Simulation summary

[DFT-r2SCAN] Sr2Zn2In4SnPb (space group P4mm), 1 + 1 superlattice (remark: doubtful: the k-mesh, or the interpolation on it, may be too coarse): lattice parameter a = 4.784 Å, unit-cell edge length c = 11.82 Å, average distance between each Sn atom and its closest neighbour = 2.640 Å, average distance between each Pb atom and its closest neighbour = 2.715 Å